DFT results

## CsNbB<sub>2</sub>O<sub>6</sub> in Pmn2<sub>1</sub>, based on the r2SCAN crystal structure
G0W0 and the Bethe-Salpeter equation, for the lowest exciton, which may be dark or indirect results
remark: estimated for the indirect exciton, with the direct one at 4.90 eV
theoretical optical gap: 4.59 eV

## tetragonal scheelite BiVO<sub>4</sub>, based on the r2SCAN crystal structure
r²SCAN with independent particles and HSE06's gap, where absorption reaches 1 per μm results
remark: by direct transitions alone, 0.08 eV above the indirect gap
theoretical optical gap: 3.37 eV

## rocksalt NaF in Fm-3m, based on the r2SCAN crystal structure
r²SCAN with independent particles and G0W0's gap, where absorption reaches 1 per μm results
theoretical optical gap: 11.82 eV
measured: band gap = 11.6 eV (NaCl structure)

## K<sub>2</sub>ReH<sub>9</sub> in P-62m, based on the r2SCAN crystal structure
r²SCAN with independent particles and HSE06's gap, where absorption reaches 1 per μm results
remark: by direct transitions alone, 0.09 eV above the indirect gap
theoretical optical gap: 6.54 eV